Task: estimate the DFT (r2SCAN) result for tetragonal calcium palladium hydride CaPd2H (I4/mmm, #139).
Answer: total magnetic moment per atom 0.0 μB per atom

Task: estimate the DFT (r2SCAN) result for tetragonal sodium yttrium copper oxide NaYCu2O4 (P4/mmm, #123).
Answer: total magnetic moment per atom 0.0 μB per atom

Task: estimate the HSEsol result for monoclinic Ra2SnBr3Cl3 (P2_1/c, #14).
Answer: total magnetic moment per atom 0.0 μB per atom

Task: estimate the r2SCAN+rVV10 result for orthorhombic lithium strontium beryllium nitride LiSr2Be2N3 (Immm, #71).
Answer: total magnetic moment per atom 0.0 μB per atom